Computed values

PBEsol run on HfGe3Zr4N2 [Fmmm] finished: lowest zone-centre optic mode frequency (negative when imaginary) = -136.5 1/cm
PBEsol run on cubic GaBa₂SbO₆ [Fm3̄m] (remark: without LO-TO splitting) finished: top zone-centre optical mode = 719 1/cm
r2SCAN run on rhombohedral Ti₆GeN [R3̄m] finished: n(N 2p) per atom summed over filled states = 4.2, centroid of the occupied N 2p PDOS (E_F = 0) = -5.68 eV
HSE06+D3 run on ilmenite-type TlSbO₃ [R3̄] finished: calculated energy band gap = 3.35 eV
r2SCAN run on tetragonal TaBiSr₂O₆ [P4mm] finished: ΔE(VB1–VB2) = 2.10 eV
r2SCAN run on hexagonal Sc₂AsSe [P6₃/mmc] finished: ε_2 at 0.5 eV excluding the intraband (Drude) term = 4.3, ε_2 at 0.75 eV excluding the intraband (Drude) term = 5.0, ε_2 at 1 eV excluding the intraband (Drude) term = 9.8, ε_2 at 1.25 eV excluding the intraband (Drude) term = 12, ε_2 at 1.5 eV excluding the intraband (Drude) term = 8.1, ε_2 at 2 eV excluding the intraband (Drude) term = 7.0
r2SCAN+rVV10 run on monoclinic IrTiSe₄ [C2/m] finished: mean interband ε″ (800–2500 nm) = 14
r2SCAN+rVV10 run on triclinic ScNH₃Cl₃ [P1̄] finished: conduction-band density-of-states effective mass = 7.5 m0, effective density of states for electrons at T = 300 K = 5.1e+20 per cm³, energy separation to the next conduction band = 0.00 eV, effective mass of holes = 2.2 m0, density of states effective mass of holes = 3.8 m0, valence-band effective DOS at 300 K = 1.9e+20 per cm³
r2SCAN+rVV10 run on monoclinic TiCoSe₄ [P2/m] finished: ε_2 at 3 eV excluding the intraband (Drude) term = 10, ε_2 at 5 eV excluding the intraband (Drude) term = 5.9
r2SCAN+rVV10 run on PtTe2I [C2/m] finished: hyperbolic bandwidth = 0.00 eV, mean interband ε″ (800–2500 nm) = 20
r2SCAN run on orthorhombic AlY₅N₆ [Cmmm] (remark: without LO-TO splitting) finished: top zone-centre optical mode = 601 1/cm
r2SCAN run on orthorhombic SnGeTe₃ (010) surface [Ima2], 18.9 Å thick film finished: calculated energy band gap = 0.00 eV
PBEsol run on Zr2Ni2P3 [P-1], Al substituting for Ni (site 1 of 2), 1 in 8 finished: substitution energy E_sub = 1.03 eV
HSE06 run on zircon (ZrSiO₄), complex formed by an O vacancy and F substituting for O (V_O–F_O) (remark: the host may rearrange around F_O(-1)) finished: E_b (> 0 is attractive) for Fermi level at the host's own trapped electron's level = 0.10 eV
PET-OMat-S (machine-learned potential) run on orthorhombic ordered Rb₀.₅Na₂.₅As [Immm], ε_biax = +0.5% in the (010) plane finished: cell volume per atom = 33.1 Å³/atom
r2SCAN run on tetragonal AlZn₂Rh [I4/mmm] finished: n(Rh 4d) per atom summed over filled states = 8.7, centroid of the occupied Rh 4d PDOS (E_F = 0) = -2.84 eV, n(Zn 3d) per atom summed over filled states = 9.9, centroid of the occupied Zn 3d PDOS (E_F = 0) = -7.84 eV, n(Al 3p) per atom summed over filled states = 2.6, centroid of the occupied Al 3p PDOS (E_F = 0) = -4.55 eV
r2SCAN shifted to the HSE06 gap run on orthorhombic GaMg₂SbN₄ [Pmn2₁] finished: n (E ∥ a, λ = 589 nm) = 2.34, real part of the refractive index for E ∥ b at 589 nm = 2.27, refractive index n_c at 589 nm = 2.33
r2SCAN run on orthorhombic ordered ZrGe₀.₅Si₁.₅ [Amm2] finished: cell volume per atom = 17.1 Å³/atom
r2SCAN+rVV10 run on cubic AuSr₂Sb [Fm3̄m] finished: cell volume per atom = 30.1 Å³/atom
r2SCAN shifted to the HSE06 gap run on potassium chlorate(V) phase II [R3m] finished: photon energy hν at the 1 per micron onset of direct absorption = 6.75 eV, calculated offset of the absorption onset above the band gap = 0.00 eV, photon energy hν at the 10 per micron onset of direct absorption = 7.03 eV, α at 589 nm (direct transitions only) = 0.00 per μm, ideal PCE at 0.5 μm absorber thickness (direct transitions only) = 0.0 %
r2SCAN run on cubic SnCoGe [F4̄3m] finished: n(Co 3d) per atom summed over filled states = 8.1, centroid of the occupied Co 3d PDOS (E_F = 0) = -1.41 eV, n(Sn 5s) per atom summed over filled states = 1.3, centroid of the occupied Sn 5s PDOS (E_F = 0) = -7.70 eV, n(Sn 5p) per atom summed over filled states = 2.5, centroid of the occupied Sn 5p PDOS (E_F = 0) = -3.96 eV
r2SCAN+rVV10 run on K5OCl [C2/c] finished: cell volume per atom = 38.5 Å³/atom
r2SCAN run on amorphous Al78Si16B6 oxynitride with 35% N (remark: a learned potential made the glass) finished: static dielectric constant ε_0 = 8.679
r2SCAN+rVV10 run on Pm-3m Pd3Sn(111) on P63/mmc MoS2(0001) finished: shortest distance across the interface = 2.54 Å, interface dipole (ID) = -0.03 eV
LDA run on Ni₂AsSe₂, two-dimensional (2D) nanosheet, bilayer, parallel stacking, Se over Se finished: E_vac − E_F = 5.39 eV
PBEsol run on Ta4Mo [R-3m], +0.75% uniaxial strain along [11-20] finished: lowest zone-centre optic mode frequency (negative when imaginary) = 125.5 1/cm
r2SCAN run on rhombohedral barium metatitanate, ε_biax = +0.8% in the (0001) plane finished: strain energy E_s = 1.637 meV per atom, mean in-plane normal stress in the tension-positive convention = 2.472 GPa
HSE06 run on Ag₀.₇₅Cu₂.₂₅PS₄ [Pmn2₁], configurationally random alloy finished: calculated band gap including spin-orbit coupling = 2.28 eV, calculated E_g (direct) = 2.40 eV, calculated E_g bowing factor = 0.55 eV
r2SCAN run on tetragonal Hf₂Ge [I4/mcm], +3% axial strain along [110] at fixed cross-section finished: avg. NN distance r_NN = 2.787 Å, minimum first-shell distance around Ge = 2.647 Å, largest Ge–ligand distance in the first coordination shell = 2.877 Å
r2SCAN run on tetragonal Pd₂Mg₂Ca [I4/mmm] finished: n(Pd 4d) per atom summed over filled states = 9.7, centroid of the occupied Pd 4d PDOS (E_F = 0) = -3.02 eV
r2SCAN run on rhombohedral Mn₄NbTi [R3m] finished: crystallographic density D_x = 7.09 g/cm³
HSE06 run on Tl5BiSe4 [C2/m], (110) surface, 8.3 Å film finished: calculated energy band gap = 2.17 eV